Calculated properties

## Li4WO5 (space group P-1)
a learned potential, quasi-harmonic to first order, at constant pressure, on a structure that the potential relaxed and DFT didn't results
heat capacity at constant pressure at 300 K by a learned potential: 193 J/(mol K)

## ZnIn2Se4 (space group I-4)
PET-OMAD-S (machine-learned potential) results
lowest Γ-point phonon frequency excluding acoustic modes (imaginary reported as negative): 65.43 cm^-1
average linear thermal expansion coefficient at 300 K: 6.795 ppm/°C
Grüneisen coefficient at a temperature of 300 K: 0.450
isobaric heat capacity at 300 K: 167.72 J/(mol K)
entropy at 298.15 K: 281.19 J/(mol K)

## ordered TlI0.5Cl0.5 (space group Fm-3m), temperature: 300
self-consistent phonons (a learned potential corrected by r2SCAN+rVV10, on DFT's structure as the potential relaxed it when warm) results
static ω_min in the supercell (SCPH, r2SCAN-corrected ML potential, T = 300 K): 11 cm^-1
lowest cell-doubling ω_static (SCPH, 300 K, r2SCAN-corrected MLP): 21 cm^-1
static frequency of the lowest Γ-point optical phonon at 300 K from SCPH with an r2SCAN-corrected potential: 41 cm^-1
degree of anharmonicity σ at 300 K from SCPH, as relaxed with a machine-learning potential corrected to r²SCAN+rVV10: 0.50
F_vib(300 K, SCPH, r2SCAN-corrected MLIP): -111.1 meV/atom
SCPH vibrational entropy S_vib at 300 K (r2SCAN-corrected potential): 119.8 J/(mol K)

## CuAl2 (space group Cmcm)
PET-OMAD-S (machine-learned potential) results
lowest Γ-point phonon frequency excluding acoustic modes (imaginary reported as negative): 83.62 cm^-1
average linear thermal expansion coefficient at 300 K: 22.32 ppm/°C
Grüneisen coefficient at a temperature of 300 K: 2.419
isobaric heat capacity at 300 K: 72.21 J/(mol K)
entropy at 298.15 K: 94.44 J/(mol K)
expt.: CuAl2 (I4/mcm): linear thermal expansion coefficient 16.1 10⁻⁶/K, heat capacity 73.56 J/(mol K) (290 to 373 K, mean over 17-100 C)